First-principles data

Within r2SCAN with spin-orbit coupling, self-consistent, tetragonal Tl3Mn4As4 (I4/mmm, #139) is found to have a self-consistent anisotropy constant K in r2SCAN of 0.58 MJ/m³ and a self-consistent anisotropy energy per magnetic atom in r2SCAN of 0.233 meV.